Calculated properties

compound, symmetry, theory, negative of the ratio of the real to the imaginary part of the permittivity at 633 nm, solar absorptance at zero transmittance [%], luminous transmittance T_lum for a 10 nm thin film [%], width of the hyperbolic frequency range [eV], avg. Im ε_inter for λ from 800 to 2500 nm
yttrium platinum nitride Y2PtN2, No. 139, r2SCAN meta-GGA, 0.29, 54, 55, 0.00, 21
ordered Hf0.5Ti0.5N, No. 194, r2SCAN meta-GGA, 0.35, 41, 22, 0.00, 28